First-principles data

Calculations on Hf3NiIr2ZnAl2 (Amm2) with DFT-r2SCAN yield a field gradient Vzz (Ni) of 3.27 ×10²¹ V/m², a field gradient's asymmetry (Ni) of 0.34, a quadrupole coupling size (Ni) of 12.8 MHz, a highest NQR line (Ni) of 6.52 MHz, a field gradient Vzz (Zn) of 2.37 ×10²¹ V/m² and a field gradient's asymmetry (Zn) of 0.08.
Calculations on Ba2BiPtO6 (Fm-3m) with DFT-r2SCAN yield a field gradient Vzz (Ba) of 0.00 ×10²¹ V/m², a field gradient Vzz (Bi) of 0.00 ×10²¹ V/m², a field gradient Vzz (Pt) of 0.00 ×10²¹ V/m², a field gradient Vzz (O) of 14.7 ×10²¹ V/m², a field gradient's asymmetry (O) of 0.00 and a quadrupole coupling size (O) of 9.10 MHz.
With DFT-r2SCAN, we obtain for Mg3Rh2In2 (R-3m) a field gradient Vzz (Rh) of 1.82 ×10²¹ V/m², a field gradient's asymmetry (Rh) of 0.00, a field gradient Vzz (In) of 15.0 ×10²¹ V/m², a field gradient's asymmetry (In) of 0.00, a quadrupole coupling size (In) of 280 MHz and a highest NQR line (In) of 46.7 MHz.
With DFT-r2SCAN, we obtain for VFe3Pt4 (Pmma) a field gradient Vzz (V) of -1.85 ×10²¹ V/m², a field gradient's asymmetry (V) of 0.19, a quadrupole coupling size (V) of 2.32 MHz and a highest NQR line (V) of 0.496 MHz.